DFT results

We ran r2SCAN meta-GGA on a MgCdAs4(011) slab (space group P2221, #17) and found that its surface formation energy is 0.59 J m-2.